| formula | space group | functional | result |
|---|---|---|---|
| trigonal YbZn2P2 | P-3m1, No. 164 | r2SCAN | unit cell volume (5 atoms) 92.19 Å³ |
| LaBiTiAlO6 | R3 | HSE06 | unit cell volume (hexagonal axes) 350.5 Å³; number of atoms in the cell 30 |
| tetragonal Sr4Al6WO16 | I-4, No. 82 | r2SCAN | cell volume 852.7 Å³; number of formula units Z 2 |
| Au6SbAsO8 | P23 | SCAN | unit cell volume (16 atoms) 231.5 Å³ |